Calculated properties

- hexagonal Sn$_{3}$Rh$_{6}$LaSi (P$\bar{6}$m2): r2SCAN meta-GGA average partial charge on lanthanum by Bader partitioning 1.53 e, average partial charge on rhodium by Bader partitioning -0.58 e, average partial charge on tin by Bader partitioning 0.36 e, average partial charge on silicon by Bader partitioning 0.90 e
- hexagonal BaAs (P$\bar{6}$m2): HSE06 hybrid DFT calculated min. direct gap 1.513 eV
- rhombohedral CeCr$_{3}$B$_{4}$O$_{12}$ (R32): r2SCAN+U average partial charge on cerium by Bader partitioning 2.24 e, average partial charge on chromium by Bader partitioning 1.96 e, average partial charge on boron by Bader partitioning 2.42 e, average partial charge on oxygen by Bader partitioning -1.48 e
- orthorhombic SbF$_{3}$ (Pnma): r2SCAN+rVV10 elastic constant C$_{11}$ 25.4 GPa, elastic constant C$_{12}$ 12.1 GPa, elastic constant C$_{13}$ 12.4 GPa, elastic constant C$_{22}$ 51.1 GPa, elastic constant C$_{23}$ 21.3 GPa, elastic constant C$_{33}$ 47.3 GPa